First-principles data

zircon-type lanthanum vanadate, (100)-oriented surface, O-terminated, with LaVO₂ beneath by DFT (r2SCAN) → vertical relaxation of surface oxygen (negative towards the centre of the slab) -0.08 Å
Ba2Pt4AuSn3 (P-4m2) by DFT (r2SCAN) → reflectance at 450 nm 46 %, reflectance at 550 nm 54 %, reflectance at 633 nm 57 %, reflectance at 650 nm 57 %
LaRu₂AsN (No. 63) by DFT (r2SCAN) → elongation of the Wulff shape 1.31, flatness of the equilibrium crystal shape 1.02, dominant facet family's share of the equilibrium crystal shape (ECS) area 67 %, area-weighted mean surface energy from the Wulff construction 1.233 J/m2, ΔEf (5 nm particle) -0.591 eV atom⁻¹, sphericity (Wulff construction) 0.91
La₃Au₅Zn₆ (No. 71) by DFT (r2SCAN) → La 5d PDOS per atom integrated over occupied states 2.6, occupied La 5d band center relative to the Fermi level -2.52 eV, La 4f PDOS per atom integrated over occupied states 0.2, occupied La 4f band center relative to the Fermi level -1.89 eV, Au 5d PDOS per atom integrated over occupied states 9.7, occupied Au 5d band center relative to the Fermi level -4.92 eV
Pd4AgSe (P21/m) by DFT (r2SCAN) → avg. Bader vol. (Pd) 16.4 Å^3, avg. Bader vol. (Ag) 16.4 Å^3, avg. Bader vol. (Se) 18.1 Å^3
MgYAlSi₂ (No. 156) by hybrid DFT (HSE06) → lowest optical phonon frequency at Γ (imaginary shown as negative) 154.7 1/cm
Cd4TeSe3 (Pmm2) by strained cells' levels (r2SCAN, without spin-orbit coupling) → deformation potential Ξ of the conduction band 4.2 eV
tantalum trichloride (No. 12) by r2SCAN-L → cell length a 6.200 Å, lattice parameter b 9.868 Å, c 6.572 Å, ∠(a, c) 105.97 degrees
Cu₂TiS₃ (No. 59), NM calculation by r2SCAN+rVV10 → volume per atom 18.9 Å3/atom
Hg2SiS4 (I-42m) by DFT-PBEsol → static k value 16.1
BaYCu₂Si₂ (No. 164) by HSE03 → density of states N(E) averaged over approximately EF ± 0.2 eV 0.432 states/eV per atom
Zr₂O (No. 58) by DFT (r2SCAN) → reflectance at 450 nm 43 %, reflectance at 550 nm 45 %, reflectance at 633 nm 46 %, reflectance at 650 nm 47 %
ordered Mg₀.₆Hg₀.₄Te (No. 160) by N12 → volume per atom 33.9 Å3/atom
BaAg₂GeSe₂S₂ (No. 5) by r2SCAN+rVV10 → E_above_hull 4 meV atom⁻¹, cohesive energy per atom 3.91 eV atom⁻¹, ρ 5.42 g/cm³
Cd4Te3Se (R3m), interstitial Te by hybrid DFT (HSE06) → (+2/+1) CTL above the VBM 0.01 eV, (+2/+1) CTL below the CBM 1.18 eV, (+1/0) CTL above the VBM 0.12 eV, (+1/0) CTL below the CBM 1.07 eV
KUH2Br8 (P-1) by r2SCAN+rVV10 → H NQCC (absolute value) 0.115 MHz, H NQR frequency ν_NQR (highest line) 0.086 MHz
Sr₃Cu₆Ga₅ (No. 71) by DFT (r2SCAN) → interband contribution to ε2 at 0.5 eV 115, interband contribution to ε2 at 0.75 eV 42, interband contribution to ε2 at 1 eV 29, interband contribution to ε2 at 1.25 eV 21, interband contribution to ε2 at 1.5 eV 17, interband contribution to ε2 at 2 eV 13
Ac₃NiGa₂O₉ (No. 164) by r2SCAN+U → D(EF) with spin-orbit interaction 0.08 per eV per atom
Al₄TiO₈ (No. 12), F atom occupying an O lattice site (F_O), 4i position, fractional coordinates 0.17, 0, 0.23 by r2SCAN with HSE06 band edges (remark: further charges may be stable; Its formation energy is below zero at every Fermi level, so either the crystal takes up this defect in bulk, or a competing phase that would limit it isn't listed) → zero-phonon line for hole capture in charge state 0 3.26 eV, relaxation energy for hole capture in charge state 0 0.87 eV, mean phonon energy Eph for capture of a hole by the 0 charge state 90 meV, lower bound on the Huang–Rhys factor S for hole capture in charge state 0 9.7, classical activation barrier to radiationless hole capture at a centre of charge 0 1.63 eV, vertical emission energy for radiative hole capture by the 0 state 2.38 eV
FrNiH (No. 63) by hybrid DFT (HSE06) (remark: doubtful) → theoretical Eg (direct) 0.442 eV
MgFeAlO₄ (No. 74) by r2SCAN+U → shear modulus of elasticity 96 GPa, Young's modulus 247 GPa
Ca₂Ru₂O₇ (No. 141), Se atom occupying a Ru lattice site (Se_Ru), sublattice concentration 1/8 by DFT (r2SCAN) → density of states N(E) averaged over approximately EF ± 0.4 eV 0.578 states/eV per atom
Ti₂AsN (No. 160) by DFT (r2SCAN) → theoretical band gap 0.00 eV
Ba₂Pd₂Sn (No. 15) by DFT (r2SCAN) → avg. Bader vol. (Ba) 27.6 Å^3, avg. Bader vol. (Pd) 26.6 Å^3, avg. Bader vol. (Sn) 31.8 Å^3
La₃Fe₂B₂N₃ (No. 139) by PET-OMat-S (machine-learned potential) → arithmetic mean of the Voigt and Reuss shear moduli 65.93 GPa, VRH Young's modulus 170.0 GPa, single-crystal elastic constant C11 220.9 GPa, single-crystal elastic constant C12 132.3 GPa, single-crystal elastic constant C13 75.95 GPa, single-crystal elastic constant C33 210.2 GPa
Sr₆ZnIr₂O₁₂ (No. 12) by DFT (r2SCAN) → shear modulus of elasticity 63.5 GPa, Young's modulus 163 GPa, Poisson's ratio 0.28, ρ 6.63 g/cm³, inverse volume compressibility 126 GPa, AU 0.10
ScIrCoSn (No. 216) by PBEsol+DMFT → max. long-lived d moment (PM state) 0.903 μB, largest instantaneous d-shell magnetic moment 1.555 μB, quasiparticle mass enhancement 2.896
SiTe₂ (0001)/WP₂ (111) interface by r2SCAN+rVV10 → work of separation W_sep 1.09 J/m2, smallest cross-interface atomic separation 2.59 Å, Φ(SiTe₂) − Φ(WP₂) 0.56 eV
LaRhGe (No. 14) by DFT (r2SCAN) → C_abs/V of a small sphere in water (400–700 nm) 19 μm²/μm³, C_abs/V of a small sphere in water (700–1350 nm) 5.6 μm²/μm³
MgNi₂F₆ (No. 162), temperature: 300 K by r2SCAN+U → phonon frequency below which 50% of the heat is carried 93 1/cm, phonon frequency below which 90% of the heat is carried 255 1/cm
Ba2InAlO5 (P63/mmc) by r2SCAN shifted to the HSE06 gap → refractive index n (λ → ∞) 1.84, electronic contribution to the dielectric constant 3.40, index of refraction at 589 nm 1.88, long-wavelength refractive-index anisotropy 0.046, birefringence at 589 nm 0.050, Abbe number (νd) 35
LaMg₉Al₃ (No. 12) by DFT (r2SCAN) → theoretical band gap 0.00 eV